Computed values

CdHPO3 (space group R-3) was studied in r²SCAN, where its EFG Vzz (Cd) equals -5.43 ×10²¹ V/m², its asymmetry parameter η of the Cd EFG tensor equals 0.68, its EFG Vzz (H) equals 1.73 ×10²¹ V/m², its asymmetry parameter η of the H EFG tensor equals 0.01, its H quadrupolar coupling constant CQ (absolute value) equals 0.119 MHz and its highest H NQR frequency equals 0.090 MHz.
Within r²SCAN, VNiRh2 (space group R-3m) is found to have a V 3d PDOS at EF (states/eV/V atom) of 0.42, a Ni 3d PDOS at EF (states/eV/Ni atom) of 0.81 and a Rh 4d PDOS at EF (states/eV/Rh atom) of 0.57.